First-principles data

When Np$_{2}$O$_{2}$Te (space group I4/mmm, no. 139) is calculated with r2SCAN shifted to the HSE06 gap, the refractive index at long wavelengths is 2.72, the electronic permittivity is 7.41, the refractive index at 589 nm is 3.17, the birefringence at long wavelengths is 0.114, the birefringence at 589 nm is 0.291 and the onset of direct absorption at 1 per μm is 2.26 eV.
When TlBa$_{2}$SbO$_{6}$ (space group Fm$\bar{3}$m, no. 225) is calculated with r2SCAN shifted to the HSE06 gap, the refractive index at long wavelengths is 2.16, the electronic permittivity is 4.66, the refractive index at 589 nm is 2.28, the onset of direct absorption at 1 per μm is 1.71 eV, the computed onset above band gap is 0.60 eV and the onset of direct absorption at 10 per μm is 3.80 eV.
We ran r2SCAN shifted to the HSE06 gap on PbTcO$_{4}$Cl (space group Pmn2$_{1}$, no. 31) and found that its refractive index at long wavelengths is 2.23, its electronic permittivity is 4.96, its refractive index at 589 nm is 2.33, its birefringence at long wavelengths is 0.050, its birefringence at 589 nm is 0.065 and its Abbe number is 16.
We ran r2SCAN shifted to the HSE06 gap on batisite (Na$_{2}$BaTi$_{2}$Si$_{4}$O$_{14}$) (space group Ima2, no. 46) and found that its refractive index at long wavelengths is 1.73, its electronic permittivity is 2.99, its refractive index at 589 nm is 1.75, its birefringence at long wavelengths is 0.096, its birefringence at 589 nm is 0.104 and its Abbe number is 42. In experiments on Na2BaTi2Si4O14 (Ima2), the refractive index is 1.732 (batisite, at 589 nm, middle principal value).
When K$_{3}$Cu$_{3}$Nb$_{2}$Se$_{8}$ (space group C2/c, no. 15) is calculated with r2SCAN+rVV10 shifted to the HSE06 gap, the refractive index at long wavelengths is 2.45, the electronic permittivity is 6.02, the refractive index at 589 nm is 2.73, the birefringence at long wavelengths is 0.197, the birefringence at 589 nm is 0.261 and the onset of direct absorption at 1 per μm is 2.61 eV.
We ran r2SCAN shifted to the HSE06 gap on CsVO$_{2}$(SO$_{4}$) (space group Pbcm, no. 57) and found that its refractive index at long wavelengths is 1.80, its electronic permittivity is 3.23, its refractive index at 589 nm is 1.85, its birefringence at long wavelengths is 0.131, its birefringence at 589 nm is 0.162 and its Abbe number is 20.
We ran r2SCAN shifted to the HSE06 gap on Na$_{4}$Y$_{3}$NpS$_{8}$ (space group R$\bar{3}$m, no. 166) and found that its refractive index at long wavelengths is 2.26, its electronic permittivity is 5.09, its refractive index at 589 nm is 2.51, its birefringence at long wavelengths is 0.211, its birefringence at 589 nm is 0.458 and its onset of direct absorption at 1 per μm is 1.90 eV.
When Ni$_{2}$Mn$_{3}$Nb(PO$_{4}$)$_{6}$ (space group P1, no. 1) is calculated with r2SCAN+U shifted to the HSE06 gap, the refractive index at long wavelengths is 1.82, the electronic permittivity is 3.31, the refractive index at 589 nm is 1.88, the birefringence at long wavelengths is 0.065, the birefringence at 589 nm is 0.077 and the onset of direct absorption at 1 per μm is 2.83 eV.
We ran r2SCAN+rVV10 shifted to the HSE06 gap on C$_{30}$H$_{30}$Er$_{2}$N$_{2}$O$_{16}$ (space group P$\bar{1}$, no. 2) and found that its refractive index at long wavelengths is 1.72, its electronic permittivity is 2.95, its refractive index at 589 nm is 1.76, its birefringence at long wavelengths is 0.054, its birefringence at 589 nm is 0.061 and its Abbe number is 25.
When TlI (space group Fm$\bar{3}$m, no. 225) is calculated with r2SCAN shifted to the HSE06 gap + SOC, the refractive index at long wavelengths is 2.48, the electronic permittivity is 6.16, the refractive index at 589 nm is 2.82, the onset of direct absorption at 1 per μm is 2.23 eV, the computed onset above band gap is 0.02 eV and the onset of direct absorption at 10 per μm is 2.92 eV. Experimentally, TlI (Cmcm) has a refractive index of 2.85 (at 546 nm, 298 K) and an electronic permittivity of 7.7 (square of refractive index, labelled sodium D line).
We ran r2SCAN+rVV10 shifted to the HSE06 gap on C$_{4}$H$_{7}$CuNO$_{5}$ (space group P2$_{1}$/c, no. 14) and found that its refractive index at long wavelengths is 1.59, its electronic permittivity is 2.54, its refractive index at 589 nm is 1.61, its birefringence at long wavelengths is 0.048, its birefringence at 589 nm is 0.052 and its Abbe number is 54.
When RbZnScF6 (space group Imma) is calculated with r2SCAN shifted to the HSE06 gap, the refractive index at long wavelengths is 1.43, the electronic permittivity is 2.04, the refractive index at 589 nm is 1.44, the birefringence at long wavelengths is 0.020, the birefringence at 589 nm is 0.021 and the Abbe number is 83.
When RbSr$_{2}$NpO$_{6}$ (space group P2$_{1}$/c, no. 14) is calculated with r2SCAN shifted to the HSE06 gap, the refractive index at long wavelengths is 1.90, the electronic permittivity is 3.61, the refractive index at 589 nm is 1.95, the birefringence at long wavelengths is 0.036, the birefringence at 589 nm is 0.037 and the Abbe number is 23.
We ran r2SCAN+rVV10 shifted to the HSE06 gap on C$_{14}$H$_{8}$N$_{6}$O$_{4}$Pb (space group P2$_{1}$2$_{1}$2, no. 18) and found that its refractive index at long wavelengths is 1.99, its electronic permittivity is 3.95, its refractive index at 589 nm is 2.09, its birefringence at long wavelengths is 0.398, its birefringence at 589 nm is 0.474 and its Abbe number is 11.
We ran r2SCAN shifted to the HSE06 gap on perovskite SrPuO$_{3}$ and found that its refractive index at long wavelengths is 2.10, its electronic permittivity is 4.39, its refractive index at 589 nm is 2.20, its birefringence at long wavelengths is 0.040, its birefringence at 589 nm is 0.053 and its onset of direct absorption at 1 per μm is 2.85 eV.
When LiAuF$_{2}$ (space group R$\bar{3}$m, no. 166) is calculated with r2SCAN shifted to the HSE06 gap, the refractive index at long wavelengths is 2.27, the electronic permittivity is 5.13, the refractive index at 589 nm is 2.46, the birefringence at long wavelengths is 0.524, the birefringence at 589 nm is 0.728 and the onset of direct absorption at 1 per μm is 3.54 eV.
When RbHgBeF6 (space group C2) is calculated with r2SCAN shifted to the HSE06 gap, the refractive index at long wavelengths is 1.64, the electronic permittivity is 2.70, the refractive index at 589 nm is 1.40, the birefringence at long wavelengths is 0.138, the birefringence at 589 nm is 0.465 and the onset of direct absorption at 1 per μm is 2.05 eV.
We ran r2SCAN+rVV10 shifted to the HSE06 gap on Bi$_{2}$Te$_{2}$BrCl (space group P3m1, no. 156) and found that its refractive index at long wavelengths is 3.05, its electronic permittivity is 9.31, its refractive index at 589 nm is 3.62, its birefringence at long wavelengths is 0.283, its birefringence at 589 nm is 0.516 and its onset of direct absorption at 1 per μm is 2.04 eV.
When CoH$_{4}$C$_{6}$O$_{3}$ (space group P$\bar{1}$, no. 2) is calculated with r2SCAN+rVV10 shifted to the HSE06 gap, the refractive index at long wavelengths is 1.84, the electronic permittivity is 3.37, the refractive index at 589 nm is 1.89, the birefringence at long wavelengths is 0.066, the birefringence at 589 nm is 0.091 and the Abbe number is 21.
We ran r2SCAN+rVV10 shifted to the HSE06 gap on Cs$_{2}$ReBr$_{6}$ (space group Fm$\bar{3}$m, no. 225) and found that its refractive index at long wavelengths is 1.97, its electronic permittivity is 3.87, its refractive index at 589 nm is 2.05, its Abbe number is 13, its onset of direct absorption at 1 per μm is 3.07 eV and its computed onset above band gap is 0.35 eV.
When K2AcNpS4 (space group P2/m) is calculated with r2SCAN+rVV10 shifted to the HSE06 gap, the refractive index at long wavelengths is 2.17, the electronic permittivity is 4.73, the refractive index at 589 nm is 2.37, the birefringence at long wavelengths is 0.199, the birefringence at 589 nm is 0.388 and the onset of direct absorption at 1 per μm is 2.23 eV.
We ran r2SCAN+rVV10 shifted to the HSE06 gap on Cs$_{2}$CdBr$_{4}$ (space group Pnma, no. 62) and found that its refractive index at long wavelengths is 1.74, its electronic permittivity is 3.02, its refractive index at 589 nm is 1.77, its birefringence at long wavelengths is 0.030, its birefringence at 589 nm is 0.033 and its Abbe number is 31.
We ran r2SCAN+rVV10 shifted to the HSE06 gap on CsCrTe$_{2}$ (space group R3m, no. 160) and found that its refractive index at long wavelengths is 2.96, its electronic permittivity is 8.76, its refractive index at 589 nm is 3.32, its birefringence at long wavelengths is 0.311, its birefringence at 589 nm is 0.189 and its onset of direct absorption at 1 per μm is 1.69 eV.
When GeOSe (space group I2$_{1}$2$_{1}$2$_{1}$, no. 24) is calculated with r2SCAN shifted to the HSE06 gap, the refractive index at long wavelengths is 2.14, the electronic permittivity is 4.58, the refractive index at 589 nm is 2.24, the birefringence at long wavelengths is 0.225, the birefringence at 589 nm is 0.280 and the onset of direct absorption at 1 per μm is 3.38 eV.
When PbFe(TeO3)2 (space group C2/c) is calculated with r2SCAN+U+rVV10 shifted to the HSE06 gap, the refractive index at long wavelengths is 2.11, the electronic permittivity is 4.45, the refractive index at 589 nm is 2.20, the birefringence at long wavelengths is 0.087, the birefringence at 589 nm is 0.090 and the onset of direct absorption at 1 per μm is 2.70 eV.
We ran r2SCAN+rVV10 shifted to the HSE06 gap on Cu$_{2}$MnSnTe$_{2}$Se$_{2}$ (space group C2, no. 5) and found that its refractive index at long wavelengths is 3.31, its electronic permittivity is 10.9, its refractive index at 589 nm is 3.23, its birefringence at long wavelengths is 0.294, its birefringence at 589 nm is 0.450 and its onset of direct absorption at 1 per μm is 0.83 eV.
When C$_{18}$H$_{4}$F$_{4}$N$_{4}$S$_{4}$ (space group P$\bar{1}$, no. 2) is calculated with r2SCAN+rVV10 shifted to the HSE06 gap, the refractive index at long wavelengths is 2.24, the electronic permittivity is 5.02, the refractive index at 589 nm is 3.13, the birefringence at long wavelengths is 1.316, the birefringence at 589 nm is 3.035 and the onset of direct absorption at 1 per μm is 2.16 eV.
When Ca$_{4}$BiSbS (space group Cmcm, no. 63) is calculated with r2SCAN+rVV10 shifted to the HSE06 gap, the refractive index at long wavelengths is 2.96, the electronic permittivity is 8.79, the refractive index at 589 nm is 3.88, the birefringence at long wavelengths is 0.170, the birefringence at 589 nm is 0.557 and the onset of direct absorption at 1 per μm is 1.75 eV.
We ran r2SCAN shifted to the HSE06 gap on Rb$_{2}$CaP$_{2}$O$_{6}$ (space group R$\bar{3}$m, no. 166) and found that its refractive index at long wavelengths is 1.65, its electronic permittivity is 2.72, its refractive index at 589 nm is 1.67, its birefringence at long wavelengths is 0.014, its birefringence at 589 nm is 0.013 and its Abbe number is 63.
We ran r2SCAN+rVV10 shifted to the HSE06 gap on CrSe$_{3}$ (space group P2$_{1}$/c, no. 14) and found that its refractive index at long wavelengths is 3.27, its electronic permittivity is 10.7, its refractive index at 589 nm is 4.00, its birefringence at long wavelengths is 0.783, its birefringence at 589 nm is 1.245 and its onset of direct absorption at 1 per μm is 1.71 eV.
When NaMnPaN$_{3}$ (space group C2/m, no. 12) is calculated with r2SCAN shifted to the HSE06 gap, the refractive index at long wavelengths is 2.94, the electronic permittivity is 8.62, the refractive index at 589 nm is 3.38, the birefringence at long wavelengths is 0.539, the birefringence at 589 nm is 0.880 and the onset of direct absorption at 1 per μm is 1.53 eV.
When K$_{2}$SrI$_{2}$Cl$_{2}$ (space group I4/mmm, no. 139) is calculated with r2SCAN shifted to the HSE06 gap + SOC, the refractive index at long wavelengths is 1.69, the electronic permittivity is 2.87, the refractive index at 589 nm is 1.73, the birefringence at long wavelengths is 0.033, the birefringence at 589 nm is 0.037 and the Abbe number is 28.